When SrMgNiH4 in P213 is calculated with DFT (r2SCAN), the highest longitudinal piezoelectric constant e is 0.22 C/m², the highest longitudinal piezoelectric charge constant d is 3.1 pC/N, the largest shear piezoelectric strain coefficient is 5.3 pC/N, the hydrostatic piezoelectric strain coefficient (magnitude) is 0.0 pC/N, the maximum longitudinal piezoelectric voltage coefficient is 19.7 mV m/N and the maximum thickness-mode electromechanical coupling coefficient k_t² is 0.3 %.
When Ca2Mg2GeSi in P4mm is calculated with DFT (r2SCAN), the highest longitudinal piezoelectric constant e is 0.02 C/m², the highest longitudinal piezoelectric charge constant d is 0.2 pC/N, the largest shear piezoelectric strain coefficient is 0.2 pC/N, the hydrostatic piezoelectric strain coefficient (magnitude) is 0.1 pC/N, the maximum longitudinal piezoelectric voltage coefficient is 1.1 mV m/N and the maximum thickness-mode electromechanical coupling coefficient k_t² is 0.0 %.